Simulation summary

crystal	space group	system	functional	remark	result
gamma''-NbNi3	I4/mmm	at 600 K	r2SCAN meta-GGA	metallic, and in good metals electrons carry most of the heat; by r2SCAN, their part is 66 W/(m K) at 300 K; the lattice part leaves out scattering by electrons, so may be too high	phonon thermal conductivity (κph) 10 W/m-K; isotopically pure κph 11 W/m-K; κph with boundary scattering for 100 nm grains 8.5 W/m-K; lattice contribution to the thermal diffusivity 3.0 mm²/s; isochoric heat capacity Cv 3.37 MJ/(m³ K); heat-capacity-weighted anharmonic linewidth (% of frequency) 1.2
BaVAs₂O₈	P2₁/c	at T = 300 K	r2SCAN+U	-	phonon thermal conductivity (κph) 1.1 W/m-K; isotopically pure κph 1.1 W/m-K; κph with boundary scattering for 100 nm grains 0.99 W/m-K; lattice contribution to the thermal diffusivity 0.51 mm²/s; isochoric heat capacity Cv 2.13 MJ/(m³ K); heat-capacity-weighted anharmonic linewidth (% of frequency) 3.0
EuAl2Se4	Cccm	at 600 K	r2SCAN+rVV10	-	phonon thermal conductivity (κph) 1.2 W/m-K; isotopically pure κph 1.2 W/m-K; κph with boundary scattering for 100 nm grains 1.0 W/m-K; lattice contribution to the thermal diffusivity 0.80 mm²/s; isochoric heat capacity Cv 1.56 MJ/(m³ K); heat-capacity-weighted anharmonic linewidth (% of frequency) 3.3
monoclinic Ga2S3	Cc	at 300 K	r2SCAN meta-GGA	-	κL,a 8.0 W/m-K; b-axis lattice thermal conductivity 6.4 W/m-K; c-axis phonon thermal conductivity kph 11 W/m-K
NiCr₅S₈	P2/m	at T = 300 K	r2SCAN meta-GGA	metallic, and in good metals electrons carry most of the heat; the lattice part leaves out scattering by electrons, so may be too high	κL,a 5.1 W/m-K; b-axis lattice thermal conductivity 6.7 W/m-K; c-axis phonon thermal conductivity kph 3.7 W/m-K
Ba₂SrF₆	Immm	at T = 300 K	r2SCAN meta-GGA	-	κL,a 5.1 W/m-K; b-axis lattice thermal conductivity 4.8 W/m-K; c-axis phonon thermal conductivity kph 4.7 W/m-K
monoclinic double perovskite Sr₂HoSbO₆	-	at T = 600 K	r2SCAN meta-GGA	-	phonon thermal conductivity (κph) 2.0 W/m-K; isotopically pure κph 2.0 W/m-K; κph with boundary scattering for 100 nm grains 1.7 W/m-K; lattice contribution to the thermal diffusivity 0.70 mm²/s; isochoric heat capacity Cv 2.79 MJ/(m³ K); heat-capacity-weighted anharmonic linewidth (% of frequency) 5.7
Y₂CoGeO₆	P2₁/c	at T = 300 K	r2SCAN+U	-	κL,a 6.2 W/m-K; b-axis lattice thermal conductivity 6.5 W/m-K; c-axis phonon thermal conductivity kph 6.2 W/m-K
L12 NbRu₃	-	at T = 600 K	r2SCAN meta-GGA	metallic, and in good metals electrons carry most of the heat; by r2SCAN, their part is 56 W/(m K) at 300 K; the lattice part leaves out scattering by electrons, so may be too high	phonon thermal conductivity (κph) 9.5 W/m-K; isotopically pure κph 10 W/m-K; κph with boundary scattering for 100 nm grains 7.6 W/m-K; lattice contribution to the thermal diffusivity 3.4 mm²/s; isochoric heat capacity Cv 2.82 MJ/(m³ K); heat-capacity-weighted anharmonic linewidth (% of frequency) 1.4
BaAg₂ZnF₈	P-1	at T = 300 K	r2SCAN meta-GGA	-	κL,a 1.8 W/m-K; b-axis lattice thermal conductivity 2.2 W/m-K; c-axis phonon thermal conductivity kph 1.5 W/m-K
γ-MnP₄	-	at T = 600 K	r2SCAN meta-GGA	-	κL,a 22 W/m-K; b-axis lattice thermal conductivity 19 W/m-K; c-axis phonon thermal conductivity kph 17 W/m-K
orthorhombic inverse perovskite Ca₃GeO	Pnma	at T = 300 K	r2SCAN meta-GGA	-	κL,a 2.9 W/m-K; b-axis lattice thermal conductivity 2.7 W/m-K; c-axis phonon thermal conductivity kph 3.0 W/m-K
MgZn2(AsO4)2	P21/c	at 300 K	r2SCAN meta-GGA	-	phonon thermal conductivity (κph) 2.2 W/m-K; isotopically pure κph 2.2 W/m-K; κph with boundary scattering for 100 nm grains 1.8 W/m-K; lattice contribution to the thermal diffusivity 0.93 mm²/s; isochoric heat capacity Cv 2.31 MJ/(m³ K); heat-capacity-weighted anharmonic linewidth (% of frequency) 3.3
Ir₂S₃	R-3c	at T = 300 K	r2SCAN meta-GGA	-	phonon thermal conductivity (κph) 32 W/m-K; isotopically pure κph 33 W/m-K; κph with boundary scattering for 100 nm grains 14 W/m-K; lattice contribution to the thermal diffusivity 15 mm²/s; isochoric heat capacity Cv 2.15 MJ/(m³ K); heat-capacity-weighted anharmonic linewidth (% of frequency) 0.29
RbGdTe₄	P4/nbm	at T = 300 K	r2SCAN+rVV10	-	phonon thermal conductivity (κph) 1.4 W/m-K; isotopically pure κph 1.4 W/m-K; κph with boundary scattering for 100 nm grains 1.1 W/m-K; lattice contribution to the thermal diffusivity 1.2 mm²/s; isochoric heat capacity Cv 1.15 MJ/(m³ K); heat-capacity-weighted anharmonic linewidth (% of frequency) 2.0
NaLuSiO₄	Pnma	at T = 600 K	r2SCAN meta-GGA	-	κL,a 2.6 W/m-K; b-axis lattice thermal conductivity 3.7 W/m-K; c-axis phonon thermal conductivity kph 2.9 W/m-K